Formula	Space group	Theory	Remark	Result	experiment
AlHfBO5	P2_1/c, #14	r2SCAN meta-GGA	-	crystal density 6.36 g/cm³; energy relative to the most stable decomposition products 119 meV atom⁻¹; crystal binding energy relative to isolated atoms 6.95 eV atom⁻¹	-
Cu3AgAl3	R3, #146	r2SCAN meta-GGA	-	crystal density 6.559 g/cm³; mean nearest-neighbour distance 2.577 Å	-
K2GeH6	P-3m1, #164	r2SCAN meta-GGA	-	crystal density 2.270 g/cm³; mean nearest-neighbour distance 1.918 Å; unit-cell parameter a 5.429 Å; lattice constant c 4.495 Å; mean distance between the germanium site and the 6 closest atoms 1.685 Å	-
amorphous Bi63Nb25Al12 oxide	-	r2SCAN+rVV10	a learned potential made the glass	mass per unit volume 7.009 g/cm³; Young's modulus of elasticity 55.814 GPa; average cation CN 5.259; bond length (mean) 2.165 Å; energy of formation ΔEf -2.032 eV atom⁻¹	-
CdZn4Te5	P3m1, #156	r2SCAN meta-GGA	-	crystal density 5.63 g/cm³; energy relative to the most stable decomposition products 19 meV atom⁻¹; crystal binding energy relative to isolated atoms 2.38 eV atom⁻¹	-
LiIn2N2	R-3m, #166	r2SCAN+rVV10	-	crystal density 5.85 g/cm³; crystal binding energy relative to isolated atoms 3.34 eV atom⁻¹	-
Li3AuS2	R32, #155	DFT (PBEsol)	-	crystal density 3.598 g/cm³; mean nearest-neighbour distance 2.305 Å; unit-cell parameter a 7.006 Å	-
Li13W15N28	P-3	r2SCAN meta-GGA	-	crystal density 10.12 g/cm³; energy relative to the most stable decomposition products 37 meV atom⁻¹; crystal binding energy relative to isolated atoms 5.66 eV atom⁻¹; total density of states (TDOS) at EF 0.36 per eV per atom	-
Mn2Ni	Immm, #71	r2SCAN meta-GGA	-	crystal density 7.14 g/cm³; energy relative to the most stable decomposition products 2 meV atom⁻¹; crystal binding energy relative to isolated atoms 3.90 eV atom⁻¹; total density of states (TDOS) at EF 0.53 per eV per atom	-
HgCdS2	P-4m2, #115	r2SCAN+rVV10	-	crystal density 6.19 g/cm³; energy relative to the most stable decomposition products 26 meV atom⁻¹; crystal binding energy relative to isolated atoms 2.54 eV atom⁻¹	-
NbV3C2	Imma, #74	r2SCAN+rVV10	-	crystal density 6.33 g/cm³; energy relative to the most stable decomposition products 105 meV atom⁻¹; crystal binding energy relative to isolated atoms 6.65 eV atom⁻¹; total density of states (TDOS) at EF 0.65 per eV per atom	-
Sr3Mo2O7	C2/c, #15	r2SCAN+U	-	crystal density 5.68 g/cm³; energy relative to the most stable decomposition products -3 meV atom⁻¹	-
Ge2AsS2	C2/m, #12	vdW-DF-cx	-	crystal density 4.33 g/cm³; energy relative to the most stable decomposition products 134 meV atom⁻¹; total density of states (TDOS) at EF 0.29 per eV per atom	-
Tl(OH)F2·H2O	Cm, #8	r2SCAN+rVV10	-	crystal density 6.20 g/cm³; energy relative to the most stable decomposition products 11 meV atom⁻¹; crystal binding energy relative to isolated atoms 3.49 eV atom⁻¹	-
Lu4BiSb3	Pm-3m	r2SCAN meta-GGA	-	crystal density 9.29 g/cm³; energy relative to the most stable decomposition products 4 meV atom⁻¹; crystal binding energy relative to isolated atoms 4.54 eV atom⁻¹; total density of states (TDOS) at EF 0.10 per eV per atom	-
NbCo4P2	P4_2/mnm, #136	r2SCAN meta-GGA	-	crystal density 8.03 g/cm³; energy relative to the most stable decomposition products 78 meV atom⁻¹; crystal binding energy relative to isolated atoms 5.09 eV atom⁻¹; total density of states (TDOS) at EF 0.65 per eV per atom	-
V3Ge	P4/mmm, #123	r2SCAN meta-GGA	-	crystal density 6.97 g/cm³	-
Zr2HfS2Se4	P3m1, #156	r2SCAN+rVV10	-	crystal density 5.571 g/cm³; mean nearest-neighbour distance 2.627 Å; unit-cell parameter a 3.736 Å; lattice constant c 18.27 Å; mean distance between the hafnium site and the 6 closest atoms 2.613 Å	-
Pd6CuAu2Zn3	Cmmm, #65	DFT (PBEsol)	-	crystal density 12.50 g/cm³; mean nearest-neighbour distance 2.611 Å; unit-cell parameter a 4.081 Å; lattice parameter b 12.28 Å; lattice constant c 6.850 Å; mean interatomic distance between gold and its 12 nearest neighbouring atoms 2.807 Å	-
Nb2PdSn2	Imma, #74	r2SCAN meta-GGA	-	crystal density 8.92 g/cm³; energy relative to the most stable decomposition products 75 meV atom⁻¹; crystal binding energy relative to isolated atoms 4.95 eV atom⁻¹; total density of states (TDOS) at EF 0.65 per eV per atom	-
NdCr3(BO3)4	R32, #155	r2SCAN+U	-	crystal density 4.49 g/cm³; energy relative to the most stable decomposition products 6 meV atom⁻¹	-
GeSb4Se4	P-3m1, #164	r2SCAN+rVV10	-	crystal density 5.94 g/cm³; energy relative to the most stable decomposition products 36 meV atom⁻¹; crystal binding energy relative to isolated atoms 3.07 eV atom⁻¹; total density of states (TDOS) at EF 0.01 per eV per atom	-
BeGaSiP3	P2_1, #4	r2SCAN+rVV10	-	crystal density 3.12 g/cm³; energy relative to the most stable decomposition products 24 meV atom⁻¹; crystal binding energy relative to isolated atoms 4.18 eV atom⁻¹	-
omega-WB2	-	r2SCAN meta-GGA	-	crystal density 12.45 g/cm³; energy relative to the most stable decomposition products 34 meV atom⁻¹; crystal binding energy relative to isolated atoms 7.12 eV atom⁻¹; total density of states (TDOS) at EF 0.25 per eV per atom	WB2 (hexagonal): density = 12.75 g/cm³